DFT results

r2SCAN+rVV10 predicts that Pd5IrTe4 [C2] has a unit cell volume (20 atoms) of 418.2 Å³ and a volume per atom of 20.91 Å³.